{"formula": "a-O0.6Al0.4", "case": "Ni on the Al site (Ni_Al), average over sites", "xc": "DFT-r2SCAN", "remark": "the same calculation in HSE06 failed its lab check; a learned potential made the glass", "trap level Et − Ev (+/0) [eV]": 0.07, "trap level Et − Ev (0/-) [eV]": 1.24, "trap level Et − Ev (-/2-) [eV]": 4.32}
{"formula": "Bi2SbTe3", "sg": "P-3m1", "xc": "r2SCAN+rVV10", "bulk modulus B [GPa]": 32}
{"formula": "NaTlSiO4", "sg": "Pnma", "xc": "DFT-r2SCAN", "O 2p electron count per atom (filled states)": 5.1, "occupied O 2p band centre relative to the VBM [eV]": -2.18}
{"formula": "K3Zn2Cl2F5", "sg": "I4/mmm", "xc": "DFT-r2SCAN", "ΔEf [eV/atom]": -2.58}
{"formula": "NaGe3P3", "sg": "Pmc21", "case": "at 300 K", "xc": "DFT-r2SCAN", "frequency ω at which the normalized cumulative κL reaches 50% [cm^-1]": 60, "frequency ω at which the normalized cumulative κL reaches 90% [cm^-1]": 132}
{"formula": "NbCu2", "sg": "I4/mmm", "case": "on the lattice of NbNi2", "xc": "BLYP", "lowest Γ-point phonon frequency excluding acoustic modes (imaginary reported as negative) [cm^-1]": 180.6}
{"formula": "Ti12PtIn3", "sg": "P4/mmm", "case": "neutral Pt-on-In antisite (Pt_In) (site 2 of 2), 32-site supercell", "xc": "DFT-HSE06", "electronic density of states near the Fermi level (within about 0.4 eV) [states/eV per atom]": 0.909}
{"formula": "La4ReBr5", "sg": "C2/m", "xc": "r2SCAN+rVV10", "Vzz(Re) [×10²¹ V/m²]": 50.1, "EFG asymmetry (Re)": 0.80, "unsigned quadrupole coupling constant (QCC) of Re [MHz]": 2349, "highest-frequency Re NQR line [MHz]": 642}
{"formula": "Sr2YFe2AlO7", "sg": "Ima2", "xc": "r2SCAN+U", "Vzz(Sr) [×10²¹ V/m²]": -3.82, "EFG asymmetry (Sr)": 0.47, "unsigned quadrupole coupling constant (QCC) of Sr [MHz]": 28.2, "highest-frequency Sr NQR line [MHz]": 4.62, "Vzz(Y) [×10²¹ V/m²]": -6.10, "EFG asymmetry (Y)": 0.18}
{"formula": "Y2HfCo2", "sg": "Immm", "xc": "DFT-r2SCAN", "ωp [eV]": 2.70, "root-mean-square Fermi velocity [×10⁵ m/s]": 2.69, "ρλ [×10⁻¹⁶ Ω m²]": 19.5, "smallest principal plasma frequency [eV]": 1.70, "maximum plasma frequency [eV]": 3.11, "ρλ product along the best axis [×10⁻¹⁶ Ω m²]": 14.9}
{"formula": "BaAlSn2", "sg": "Cmcm", "xc": "DFT-r2SCAN", "unsigned quadrupole coupling constant (QCC) of Al [MHz]": 2.33, "highest-frequency Al NQR line [MHz]": 0.628}
{"formula": "(110) RhIr2Te6 surface", "sg": "C2/m", "case": "7.9 Å thick", "xc": "DFT-PBEsol", "surface energy σ [J m-2]": 1.16}
{"formula": "In4SnS7", "sg": "Pc", "xc": "r2SCAN + SOC", "VB spin splitting [meV]": 0.00, "spin splitting ΔCB [meV]": 0.00}
{"formula": "BaMnNpO5", "sg": "C2/c", "xc": "r2SCAN+U", "Mn spin moment magnitude (with SOC) [μ_B]": 3.96, "Np spin moment magnitude (with SOC) [μ_B]": 1.09, "total spin moment M_spin with spin–orbit coupling (SOC) [μB per formula unit]": 5.94}
{"formula": "Au2InAl", "sg": "R-3m", "xc": "DFT-r2SCAN", "bare conduction-electron plasma energy Ep [eV]": 7.84, "minimum Drude plasma frequency over polarization directions [eV]": 7.53, "lowest plasmon frequency [eV]": 12.48, "negative of the ratio of the real to the imaginary part of the permittivity at 633 nm": 1.2, "solar absorptance at zero transmittance [%]": 19, "visible light transmittance of a 10 nm film [%]": 19}
{"formula": "SrLaO2Br", "sg": "Cmcm", "xc": "DFT-r2SCAN", "average Bader volume of Sr [Å³]": 19.0, "average Bader volume of La [Å³]": 22.1, "average Bader volume of O [Å³]": 15.6, "average Bader volume of Br [Å³]": 41.9}
{"formula": "ZnSb2F12", "sg": "P-1", "xc": "r2SCAN+rVV10", "me* [mₑ]": 0.68}
{"formula": "Ti5RhSb2", "sg": "I4/mcm", "case": "(101) surface, ending in Ti over Sb", "xc": "DFT-r2SCAN", "work function φ [eV]": 3.91}
{"formula": "Lu2WO6", "sg": "P2/c", "case": "Lu self-interstitial (Lu_i), growth conditions most conducive to defect formation", "xc": "r2SCAN with HSE06 band edges", "formation energy at the VBM for charge state +3 [eV]": -4.74, "formation energy at the VBM for charge state +2 [eV]": -1.32}
{"formula": "SrPd4B", "sg": "Pnma", "xc": "DFT-r2SCAN", "G [GPa]": 43.6, "Young's modulus E [GPa]": 116, "Poisson's ratio": 0.33, "ρ_calc [g/cm^3]": 8.69, "bulk modulus (K) [GPa]": 116, "Ranganathan–Ostoja-Starzewski anisotropy index": 0.36}
{"formula": "Sc2RuZn2", "sg": "I4/mmm", "xc": "BEEF-vdW", "remark": "doubtful", "electronic density of states near the Fermi level (within about 0.2 eV) [states/eV per atom]": 0.349}
{"formula": "LiGeBO4", "sg": "I-4", "case": "Be on B's site", "xc": "DFT-HSE06", "trap level Et − Ev (0/-) [eV]": 1.54, "trap depth Ec − Et (0/-) [eV]": 5.25}
{"formula": "CsKTeF6", "sg": "P312", "xc": "DFT-HSE06", "calculated Eg^dir [eV]": 5.410, "median of the energy distribution of optical transitions [eV]": 11.96}
{"formula": "Pd7Zn", "sg": "Fm-3m", "xc": "DFT-r2SCAN", "reflectivity at 450 nm [%]": 61, "reflectivity at 550 nm [%]": 66, "reflectivity at 633 nm [%]": 72, "reflectivity at 650 nm [%]": 73}
{"formula": "Zr2IrAu", "sg": "P4/mmm", "xc": "DFT-r2SCAN", "real part of the dielectric function at 633 nm": -8.8, "imaginary relative permittivity (2nk) at 633 nm": 16}
{"formula": "C15H9BrN2O3S", "sg": "P-1", "xc": "r2SCAN + SOC", "VB spin splitting [meV]": 0.00, "spin-splitting parameter α of the valence band [eV Å]": 0.00, "spin splitting ΔCB [meV]": 0.00, "coefficient α of the linear-in-k spin splitting in the conduction band [eV Å]": 0.00}
{"formula": "CdZn4Te4S", "sg": "Imm2", "case": "S vacancy (V_S)", "xc": "r2SCAN+rVV10 with HSE06 band edges", "unpaired electron count at charge +2": 0.00, "unpaired electron count at charge 0": 0.00, "unpaired electron count at charge -1": 1, "unpaired electron count at charge -2": 0.00}
{"formula": "SmMnSbO", "sg": "P4/nmm", "case": "at 300 K", "xc": "DFT-r2SCAN", "cubic force at classical thermal amplitudes (% of harmonic)": 18, "Γ_4ph as a percentage of Γ_total for heat-carrying phonons": 8, "off-diagonal contribution to lattice thermal conductivity in percent": 2}
{"formula": "SnBr2", "sg": "Pnma", "xc": "r2SCAN+rVV10", "G [GPa]": 7.9, "Young's modulus E [GPa]": 20.3, "Poisson's ratio": 0.29, "ρ_calc [g/cm^3]": 4.95, "bulk modulus (K) [GPa]": 15.8, "Ranganathan–Ostoja-Starzewski anisotropy index": 1.5, "experiment": "density = 4.92 g/cm³"}
{"formula": "B27-titanium monoboride", "xc": "DFT-r2SCAN", "bulk modulus B [GPa]": 216}
{"formula": "ScFe2NiC", "sg": "P4/mmm", "xc": "DFT-r2SCAN", "orbital-resolved DOS at EF for Sc 3d (eV⁻¹ per Sc atom)": 0.52, "orbital-resolved DOS at EF for Fe 3d (eV⁻¹ per Fe atom)": 0.55, "orbital-resolved DOS at EF for Ni 3d (eV⁻¹ per Ni atom)": 0.59, "orbital-resolved DOS at EF for C 2p (eV⁻¹ per C atom)": 0.20}
{"formula": "CoNi7", "sg": "Fm-3m", "xc": "DFT-PBEsol", "net magnetization [Bohr magnetons per atom]": 0.72}